Computed values

r2SCAN+rVV10 run on WC(10-10) [P-6m2] covered by MgO(100) [Fm-3m] (remark: an idealized interface; this method failed its lab check) finished: inverse interface capacitance (electronic and ionic response) = -2.6 m²/F, extra SiO₂-equivalent thickness with electronic and lattice screening = -0.9 angstrom
r2SCAN+rVV10 run on Pbam PbZrO3(001), distorted by relaxation, on Fm-3m Pd(100) (remark: it rests on a soft mode; an idealized interface; this method failed its lab check) finished: inverse interface capacitance (electronic and ionic response) = 0.3 m²/F, extra SiO₂-equivalent thickness with electronic and lattice screening = 0.1 angstrom